Calculated properties

Crystal & Method & Remark & Result \\
\hline
Ag$_3$PO$_4$(110) (P$\bar{4}$3n)/NiO(100) (Fm$\bar{3}$m) stack & r2SCAN+rVV10 with HSE06 band edges & - & ΔE$_v$ (Ag$_3$PO$_4$ relative to NiO) -0.07 eV; ΔE$_c$ (Ag$_3$PO$_4$ relative to NiO) -2.93 eV \\
BeTe(100) (F$\bar{4}$3m)/AlAs(100) (F$\bar{4}$3m) stack, coincidence cell 2 & r2SCAN+rVV10 & - & ΔE$_v$ (BeTe relative to AlAs) 0.73 eV \\
ZnGeP$_2$(110) (I$\bar{4}$2d)/Si(110) (Fd$\bar{3}$m) stack & r2SCAN+rVV10 with HSE06 band edges & - & ΔE$_v$ (ZnGeP$_2$ relative to Si) -0.256 eV; ΔE$_c$ (ZnGeP$_2$ relative to Si) 0.495 eV \\
ZnGeAs$_2$(110) (I$\bar{4}$2d)/Ga$_2$AsP(100) (P$\bar{4}$m2) [zincblende (110)] stack & r2SCAN+rVV10 & not checked against measurements & ΔE$_v$ (ZnGeAs$_2$ relative to Ga$_2$AsP) 0.26 eV; ΔE$_c$ (ZnGeAs$_2$ relative to Ga$_2$AsP) -0.54 eV \\